| Compound | Space group | Theory | Remark | Average altermagnetic splitting ⟨ΔE⟩ from HSE06 [eV] |
|---|---|---|---|---|
| monoclinic BiRuO4 | P21, #4 | a test of r2SCAN's magnetic order (no splitting calculated) | not an altermagnet | 0.000 |
| calcite-type FeBO3 | R-3c, #167 | a study of an altermagnet's splitting in HSE06 (with r2SCAN+U's k-mesh correction) | from a coarse k-mesh | 0.068 |